We ran LAK on Al2Se3 in R-3 and found that its cell volume V (hexagonal axes, Z = 6) is 639.7 Å³. We ran LDA on AlBAs2 in No. 160 and found that its cell volume V (hexagonal axes, 12 atoms) is 215.8 Å³ and its volume per atom is 17.98 Å³. We ran r²SCAN on YNiIn2 in No. 63 and found that its cell volume V is 1652 Å³ and its number of formula units Z is 20. We ran HSE06 on beta-PbO2 and found that its cell volume V (6 atoms) is 83.16 Å³. We ran AM05 on Pt2RhAl3 in No. 123 and found that its cell volume V (Z = 1) is 83.92 Å³. We ran r²SCAN on TmV6Sn6 in No. 191 and found that its cell volume V (Z = 1) is 237.8 Å³. When ScTa2Ru in No. 71 is calculated with PBEsol, the cell volume V (Z = 2) is 135.8 Å³. We ran MACE-MPA-0+D3(BJ) (machine-learned potential) on ScCu2InO4 in No. 164 and found that its cell volume V is 107.3 Å³, its number of formula units Z is 1 and its volume per atom is 13.41 Å³. We ran SevenNet-0 (machine-learned potential) on NaLiPdF6 in No. 149 and found that its cell volume V is 118.7 Å³, its number of atoms in the cell is 9 and its volume per atom is 13.18 Å³. When Ba3AlP3 in Cmce is calculated with r2SCAN+rVV10, the cell volume V (56 atoms) is 1694 Å³ and the volume per atom is 30.25 Å³. When Sc2NiGa8 in No. 123 is calculated with r²SCAN, the cell volume V is 178.9 Å³ and the number of atoms in the cell is 11. We ran WC on Zn2RhCu in No. 99 and found that its cell volume V is 52.26 Å³ and its number of atoms in the cell is 4. We ran r²SCAN on Ba3Ta2CrO9 in P-3m1 and found that its cell volume V (Z = 1) is 199.3 Å³. When Hg2Zn5S6Te in R3m is calculated with PBEsol, the cell volume V (hexagonal axes, 42 atoms) is 926.4 Å³. We ran r2SCAN+rVV10 on NaSn2Br5 in No. 15 and found that its cell volume V is 958.7 Å³ and its number of formula units Z is 4. When CaNi3Al2 in No. 191 is calculated with SevenNet-l3i5 (machine-learned potential), the cell volume V (Z = 1) is 90.95 Å³. When Heusler CeCu2In is calculated with PBEsol, the cell volume V is 292.1 Å³, the number of atoms in the cell is 16 and the volume per atom is 18.26 Å³. When LiCaN in Pnma is calculated with PET-OMat-S (machine-learned potential), the cell volume V is 172.3 Å³ and the number of atoms in the cell is 12. We ran WC on MgZnCl4 in No. 82 (remark: doubtful: it relaxed to a cell whose proportions differ from the given one's by over 8%) and found that its cell volume V is 291.1 Å³ and its number of atoms in the cell is 12. When InN in No. 136 is calculated with mBEEF, the cell volume V is 131.0 Å³ and the number of atoms in the cell is 8. When NiCuAl in No. 216 is calculated with r²SCAN, the cell volume V (12 atoms) is 168.5 Å³ and the volume per atom is 14.04 Å³. When InAlS3 in No. 9 is calculated with r²SCAN, the cell volume V (Z = 4) is 491.2 Å³ and the volume per atom is 24.56 Å³. We ran PBE+U on Gd6Pd7Ga8Al8 in Fm-3m and found that its cell volume V (Z = 4) is 2145 Å³. We ran r2SCAN+rVV10 on Ba3Ga2Bi4 in No. 15 and found that its cell volume V (36 atoms) is 1357 Å³. We ran r²SCAN on KLaHf2S6 in No. 12 and found that its cell volume V is 601.2 Å³, its number of formula units Z is 2 and its volume per atom is 30.06 Å³. We ran PBE on CsLa2Au3Ge3 in No. 187 and found that its cell volume V (9 atoms) is 247.9 Å³. We ran PBEsol on Zr4AlInN2 in No. 187 and found that its cell volume V is 132.6 Å³, its number of formula units Z is 1 and its volume per atom is 16.57 Å³. When AuSi7(P2O7)8 in P-1 is calculated with r²SCAN, the cell volume V is 933.6 Å³ and the number of formula units Z is 1. When TiAuAl in No. 216 is calculated with PBEsol, the cell volume V (Z = 4) is 220.3 Å³. We ran MS2 on TaRhPb in No. 216 and found that its cell volume V is 239.2 Å³ and its number of atoms in the cell is 12. We ran HSE06 on Cu4Hg2Si2Te5S3 in No. 1 and found that its cell volume V is 402.9 Å³, its number of formula units Z is 1 and its volume per atom is 25.18 Å³. We ran r²SCAN on Sr24TaV15O64 in No. 160 and found that its cell volume V (hexagonal axes) is 4418 Å³ and its number of formula units Z is 3.